{"formula": "Mg2Si", "sg": "No. 225", "xc": "r2SCANh", "calculated energy band gap [eV]": 0.78, "measured": "band gap = 0.78 eV (antifluorite)"}
{"formula": "Ca2PtAu", "sg": "Amm2", "xc": "DFT (r2SCAN)", "calculated energy band gap [eV]": 0.00}